Simulation summary

SrAg₂S₂ [No. 141], uniaxially strained by +1% along [110] / r2SCAN / elastic strain energy 0.251 meV per atom / axial stress under uniaxial loading (tensile positive) 0.337 GPa
HfSi₃C₄ [No. 38] / GFN1-xTB (tight binding) / G_H 75.43 GPa / E_VRH 196.7 GPa / Hill-averaged Poisson ratio 0.304 / longitudinal acoustic velocity (polycrystalline average) 7.193 km/s / aggregate shear-wave velocity V_S 3.817 km/s
Sr₂FeIrO₆ [No. 2] / r2SCAN / magnetic moment 0.70 μB per atom
LiNbCrB₆ [No. 194], non-spin-polarized / r2SCAN / density 4.86 g cm⁻³ / atomisation energy per atom 5.89 eV per atom / DOS at the Fermi level 0.073 per eV per atom
Ca₃PSb [No. 59] / WC / calculated minimum direct band gap 0.753 eV
Sc₂FeCu [No. 123] / r2SCAN / EFG tensor eigenvalue V_zz for Cu -2.20 ×10²¹ V/m² / (V_xx − V_yy)/V_zz at the Cu site 0.00 / magnitude of the Cu quadrupole coupling constant 11.7 MHz / highest Cu NQR frequency 5.86 MHz
VN (vanadium(III) nitride) [No. 109] / r2SCAN / lattice constant a 2.677 angstrom / lattice parameter c 9.509 angstrom / density 6.332 g cm⁻³ / ⟨d_NN⟩ 2.048 angstrom [observed: VN (Fm-3m): density 6.13 g/cm³ (298 K)]
V₂O₃F₃ [No. 1] / r²SCAN+U / shear modulus G 44.4 GPa / tensile modulus 87.7 GPa / Poisson ratio (ν) -0.01 / density 3.43 g cm⁻³ / modulus of hydrostatic compression 23.0 GPa / Ranganathan–Ostoja-Starzewski anisotropy index 1.7
anatase TiO2 [I41/amd], Al on Ti's site next to Y on Ti's site / HSE06 / metastable E(0/-) - E_VBM 1.41 eV / metastable E_CBM - E(0/-) 2.24 eV / metastable E(-/2-) - E_VBM 1.12 eV / metastable E_CBM - E(-/2-) 2.53 eV
RaAgAmTe₃ [No. 63] / r²SCAN+rVV10 / Ag 4d orbital occupancy per atom 9.9 / DOS-weighted average of E − E_F over occupied Ag 4d states -4.25 eV / Am 6d orbital occupancy per atom 2.1 / Am 5f orbital occupancy per atom 6.6 / DOS-weighted average of E − E_F over occupied Am 5f states -0.63 eV / Te 5s orbital occupancy per atom 1.7
Cr₂MnIrN [No. 25] / r2SCAN / mean Cr Bader volume 9.6 Å3 / mean Mn Bader volume 9.7 Å3 / mean Ir Bader volume 22.3 Å3 / mean N Bader volume 9.0 Å3
La₃Co₂Ga₃ [No. 12] / r2SCAN / mean atomic volume 21.9 Å³/atom